DFT results

| Crystal | Space group | System | Functional | Formation energy with Fermi level at valence band top (charge 0) [eV] | Formation energy with Fermi level at valence band top (charge -2) [eV] |
|---|---|---|---|---|---|
| SnTe | Pnma | O on Te's site, in the growth that favours it most | r2SCAN+rVV10 with HSE06 band edges | 1.10 | 2.64 |